First-principles data

crystal; symmetry; method; unit cell volume (hexagonal axes) [Å³]; number of atoms in the cell
Lu₂C₃N₆; R32, no. 155; HSE06 hybrid DFT; 509.7; 33